Calculated properties

monoclinic Pt₂Cu₂AsPS₄ (Cm, no. 8) by LDA → conventional cell volume 328.3 Å³, number of atoms in the cell 20
rhombohedral GdSbTe₃ (R3m, no. 160) by r²SCAN+rVV10 → conventional cell volume (hexagonal axes, Z = 3) 505.8 Å³
rhombohedral YInSe₂ (R3m, no. 160) by HSE06 → conventional cell volume (hexagonal axes) 346.8 Å³, number of atoms in the cell 12
trigonal CsRb₂Sn₃Br₉ (P3̄m1, no. 164) by SevenNet-0 (machine-learned potential) → conventional cell volume (15 atoms) 606.3 Å³
BaLaPt4 (F-43m) by r2SCAN → conventional cell volume (24 atoms) 492.2 Å³
tetragonal LaRhBN (P4/nmm, no. 129) by PBEsol → conventional cell volume (8 atoms) 110.2 Å³
rhombohedral RbAcS₂ (R3̄m, no. 166) by r²SCAN+rVV10 → conventional cell volume (hexagonal axes, Z = 3) 389.8 Å³
rhombohedral GeSb₃Se₆ (R3, no. 146) by rev-vdW-DF2 → conventional cell volume (hexagonal axes, 30 atoms) 876.9 Å³